First-principles data

We ran r2SCAN on Ge₄Ru₅Zn [P4/mmm] and found that its cell volume V is 135.6 Å³, its number of formula units Z is 1 and its volume per atom is 13.56 Å³.
When Cd₄SSe₂Te [P4̄m2] is calculated with GAM, the cell volume V is 255.4 Å³ and the number of formula units Z is 1.
When SSe₂Zn₃ [I4̄m2] is calculated with Stillinger-Weber (force field), the cell volume V is 262.7 Å³, the number of formula units Z is 2 and the volume per atom is 21.89 Å³.
We ran SCAN on RhSSn [P2₁/c] and found that its cell volume V is 221.5 Å³ and its number of formula units Z is 4.
When Pd2FeCo [Imm2] is calculated with PBEsol, the cell volume V is 104.3 Å³, the number of atoms in the cell is 8 and the volume per atom is 13.04 Å³.
We ran PBE+D3(BJ) on CdO₂Sn [P4mm] and found that its cell volume V is 68.14 Å³, its number of atoms in the cell is 4 and its volume per atom is 17.03 Å³.
We ran r2SCAN on InNbTa [I4mm] and found that its cell volume V is 115.4 Å³, its number of formula units Z is 2 and its volume per atom is 19.24 Å³.
When AuCu₂Hf₃Zr₃ [I4mm] is calculated with r2SCAN, the cell volume V (Z = 2) is 351.2 Å³.